{"compound": "BaSr2VF8", "space_group": "P2/m, #10", "method": "r2SCAN with spin–orbit coupling", "orbital magnetic moment of vanadium with spins along the b axis [μB]": -0.028}
{"compound": "Ti3VN4", "space_group": "Cmmm, #65", "method": "r2SCAN with spin–orbit coupling", "orbital moment per V atom (M ∥ a) [μB]": -0.019, "orbital magnetic moment of vanadium with spins along the b axis [μB]": -0.021}
{"compound": "L12 CoNi3", "space_group": "Pm-3m", "method": "r2SCAN with spin–orbit coupling", "orbital moment per Co atom (M ∥ a) [μB]": 0.095, "orbital moment per Ni atom (M ∥ a) [μB]": 0.048}
{"compound": "NbCo", "space_group": "Cmcm, #63", "method": "r2SCAN with spin–orbit coupling", "orbital moment per Nb atom (M ∥ a) [μB]": -0.001, "μ_orb of Co (spins ∥ c) [μB]": 0.039}
{"compound": "CoIr", "space_group": "Pmmn, #59", "method": "r2SCAN with spin–orbit coupling", "μ_orb of Co (spins ∥ c) [μB]": 0.087}
{"compound": "BaCrS3", "space_group": "P63/mmc, #194", "method": "r2SCAN with spin–orbit coupling", "orbital moment per Cr atom (M ∥ a) [μB]": -0.016, "orbital moment per S atom (M ∥ a) [μB]": 0.001, "μ_orb of S (spins ∥ c) [μB]": 0.002}
{"compound": "MgFe3Ru3P4", "space_group": "P-6m2", "method": "r2SCAN with spin–orbit coupling", "μ_orb of Fe (spins ∥ c) [μB]": 0.050}
{"compound": "Hf2FeCo", "space_group": "P4/mmm", "method": "r2SCAN with spin–orbit coupling", "μ_orb of Fe (spins ∥ c) [μB]": 0.019, "μ_orb of Co (spins ∥ c) [μB]": 0.059, "orbital moment per Fe atom (M ∥ a) [μB]": 0.019, "orbital moment per Co atom (M ∥ a) [μB]": 0.060}
{"compound": "Rb2MgVF6", "space_group": "Fm-3m, #225", "method": "r2SCAN with spin–orbit coupling", "orbital moment per V atom (M ∥ a) [μB]": -0.026}
{"compound": "delafossite AgCrO2", "method": "r2SCAN with spin–orbit coupling", "μ_orb of Cr (spins ∥ c) [μB]": -0.024, "orbital moment per Cr atom (M ∥ a) [μB]": -0.025}
{"compound": "MnNiCu2", "space_group": "I-4m2, #119", "method": "r2SCAN with spin–orbit coupling", "μ_orb of Ni (spins ∥ c) [μB]": 0.028, "orbital moment per Ni atom (M ∥ a) [μB]": 0.030}
{"compound": "Ni4Pt", "space_group": "Imma", "method": "r2SCAN with spin–orbit coupling", "orbital magnetic moment of platinum with spins along the b axis [μB]": 0.111, "orbital moment per Pt atom (M ∥ a) [μB]": 0.107}